First-principles data

Task: estimate the r2SCAN+U result for a (001)-oriented BaMnO4Rb surface [Pnma, #62] (terminated by Ba over 2 O).
Answer: surface energy per unit area 0.5 J m⁻²

Q: What does r2SCAN+rVV10 give for a (11-1)-oriented bismuth-II surface (remark: perhaps lowered by a distortion)?
A: The surface energy per unit area is 0.4 J m⁻².
Experiment gives Bi (phase not stated) a mean surface energy of 0.55 J/m² (523 K).

Task: estimate the r2SCAN+rVV10 result for a (101)-oriented Ag8Se surface [I4/mmm, #139].
Answer: surface energy per unit area 0.9 J m⁻²

Task: estimate the DFT (r2SCAN) result for a (103)-oriented In2NSr4 surface [I4_1/amd, #141].
Answer: surface energy per unit area 0.6 J m⁻²

Task: estimate the DFT (r2SCAN) result for the (221) surface of VFe [Pm-3m].
Answer: surface energy per unit area 2.7 J m⁻²

Task: estimate the DFT (r2SCAN) result for a (031)-oriented MoTaV surface [Imma, #74].
Answer: surface energy per unit area 3.4 J m⁻²

Task: estimate the r2SCAN+rVV10 result for a (111)-oriented vacancy-ordered double perovskite cesium hexachlorostannate surface (terminated by CsCl3 over Sn).
Answer: surface energy per unit area 0.2 J m⁻²

Q: What does DFT (r2SCAN) give for the (10-13) surface of cesium platinide (Cs2Pt) [P-3m1, #164] (remark: perhaps lowered by a distortion)?
A: The surface energy per unit area is 0.1 J m⁻².

Task: estimate the DFT (r2SCAN) result for a (011)-oriented Mn2Ni5O8 surface [Immm, #71].
Answer: surface energy per unit area 1.8 J m⁻²

Q: What does DFT (r2SCAN) give for a (110)-oriented Al3CaLiN4 surface [I4_1/a, #88]?
A: The surface energy per unit area is 1.9 J m⁻².

Task: estimate the DFT (r2SCAN) result for the (110) surface of sodium orthovanadate (Na3VO4) [Pmn2_1, #31].
Answer: surface energy per unit area 0.4 J m⁻²

Task: estimate the r2SCAN+U+rVV10 result for the (21-30) surface of potassium nonachlorodimolybdate(III) (K3Mo2Cl9) [P6_3/m, #176].
Answer: surface energy per unit area 0.2 J m⁻²

Q: What does r2SCAN+rVV10 give for a (31-1)-oriented O7Sn2Ta2 surface [C2/c, #15]?
A: The surface energy per unit area is 0.9 J m⁻².

Q: What does DFT (r2SCAN) give for a (100)-oriented SSc2 surface [P4/nmm, #129] (terminated by a half-occupied layer of SSc2 over SSc2)?
A: The surface energy per unit area is 1.3 J m⁻².

Task: estimate the PET-OMat-S (machine-learned potential) result for a (11-20)-oriented CoNi5 surface [P-6m2, #187] (film thickness 3.7 Å).
Answer: surface energy per unit area 2.4 J m⁻²

Task: estimate the DFT (r2SCAN) result for the (010) surface of Pt3SSe3Te2 [Cm] (5.8 Å film) (remark: doubtful: it includes the strain energy of another functional's geometry).
Answer: surface energy per unit area 0.8 J m⁻²